Computed values

According to r²SCAN, Cd3 Pb1 Se4 [Pm-3m, No. 221] has a volume of the unit cell (8 atoms) of 196.8 Å³.
According to PET-OMat-S (machine-learned potential), AgCu3Ni2Sn2 [R3m] has a cell volume (hexagonal axes, Z = 3) of 352.0 Å³ and a volume per atom of 14.67 Å³.